Calculated properties

[an estimate of the light of Ce³⁺ (PBEsol ΔSCF and a learned potential's force constants, scaled to measurement)] ordered LaBr₁.₅Cl₁.₅ (space group P-6, No. 174): est. Ce(III) 5d-to-4f transition energy in emission = 3.92 eV